{"compound": "Ag4BaSn", "space_group": "#216", "method": "r2SCAN meta-GGA", "optical reflectivity R at 450 nm [%]": 63, "optical reflectivity R at 550 nm [%]": 71, "optical reflectivity R at 633 nm [%]": 71, "optical reflectivity R at 650 nm [%]": 69}
{"compound": "Ba3Ga2O8Sc", "space_group": "#12", "method": "HSE06 hybrid DFT", "theoretical smallest valence-to-conduction band separation at the same k-point [eV]": 2.47}